Computed values

- PdGeS$_4$ in P2/m: r2SCAN+D3(BJ) mean S-site bond distance (CN = 3) 2.386 angstrom